DFT-r2SCAN predicts that tetragonal Hf<sub>2</sub>Pt<sub>2</sub>InSb (I-42d, No. 122) has an electron mass (in the ab plane) of 0.85 m_e and an electron mass (along c) of 0.78 m_e.
DFT-r2SCAN gives Y5As4S (Immm) a shear modulus of 59.0 GPa, a Young's modulus of 143 GPa, a Poisson ratio of 0.22, a density of 5.37 g/cm³, a hydrostatic bulk modulus of 84.3 GPa and a universal anisotropy index of 0.47.